Computed values

Formula	Symmetry	Case	Theory	Remark	Result
NaLa2NpO6	P21/c, no. 14	-	r2SCAN+U	-	site moments (Np) 1.79 μB
Pd5In3/AlN(000-1) Schottky junction	-	-	r2SCAN with HSE06 band edges	this method failed its lab check	electron barrier 3.91 eV; hole barrier 1.70 eV
C16H12CdCl2N4O2	C2/c	(100) surface, ending in Cl over Cd, from the bulk band edges	r2SCAN+rVV10	-	surface ionization energy 7.77 eV
Ga2AlNP2	I-4m2, no. 119	-	HSE06	-	theoretical band gap 1.53 eV